InGa2Sn [Pmmn]
functional: r²SCAN
N(E$_{F}$) with SOC: 0.44 per eV per atom

Ni6Pd5Pt [Immm]
functional: r²SCAN
N(E$_{F}$) with SOC: 1.25 per eV per atom

monoclinic BaNi$_{2}$Sn$_{2}$ [C2/m, monoclinic]
functional: r²SCAN
N(E$_{F}$) with SOC: 0.45 per eV per atom

Ba2Pd4PtSn3 [P-4m2]
functional: r²SCAN
N(E$_{F}$) with SOC: 0.63 per eV per atom